Hf4CN3 (space group P-3m1) / PET-OMat-S (machine-learned potential) / cell volume 95.70 Å³ / number of atoms in the cell 8
Sn4CdRu (space group I4/mcm) / r2SCAN meta-GGA / cell volume 534.5 Å³ / number of formula units Z 4
Fe7Mn2Si3 (space group P-1) / r2SCAN meta-GGA / unit cell volume 282.2 Å³ / number of atoms in the cell 24
Cs2Tl8LuAl9Ge10O40 (space group P-4) / HSE06 hybrid DFT / cell volume V (Z = 1) 1345 Å³ / volume per atom 19.21 Å³
Ca2Zn4B4ON (space group Cmmm) / r2SCAN meta-GGA / unit-cell volume 291.6 Å³ / number of atoms in the cell 24
Al4P3As (space group R-3m) / DFT-LDA / cell volume V (hexagonal axes) 388.4 Å³ / number of formula units Z 3
Sc3RhS6 (space group R-3) / HSE06 hybrid DFT / volume of the conventional unit cell (hexagonal axes) 592.4 Å³ / number of formula units Z 3
NbTaNa2O6 (space group C2) / SevenNet-l3i5 (machine-learned potential) / unit-cell volume 281.6 Å³ / number of formula units Z 2